DFT results

Formula; Space group; Method; Result
Ba3Hf2MoO9; C2/m; r²SCAN+U; "phonon free energy at 50 K 54 meV per atom; phonon free energy at 100 K 51 meV per atom; phonon free energy at 200 K 39 meV per atom; phonon free energy at 298 K 18 meV per atom; phonon free energy at 600 K -86 meV per atom; phonon free energy at 1000 K -280 meV per atom"
WSeS; R3m, #160; r²SCAN+rVV10; "ρ 8.46 g/cm³; E_hull (compound itself excluded from the hull) 8 meV per atom; E_coh 5.48 eV per atom"